First-principles data

When LiPuS₂ in R-3m, No. 166 is calculated with DFT (r2SCAN), the shortest Li–S bond length is 2.78 Å and the shortest Pu–S bond length is 2.79 Å.

When Hf₂ZrNiPd₃As₄ in Pm, No. 6 is calculated with DFT (r2SCAN), the shortest Ni–As bond length is 2.40 Å, the shortest Pd–As bond length is 2.45 Å, the shortest Hf–As bond length is 2.63 Å and the shortest Zr–As bond length is 2.72 Å.

When ZrCuSn in P6₃mc, No. 186 is calculated with DFT (r2SCAN), the shortest Cu–Sn bond length is 2.61 Å and the shortest Zr–Cu bond length is 2.85 Å.

When Ca₃Hf₂TiAs₆ in C2/m, No. 12 is calculated with DFT (r2SCAN), the shortest Ti–As bond length is 2.66 Å, the shortest Hf–As bond length is 2.72 Å and the shortest Ca–As bond length is 2.92 Å.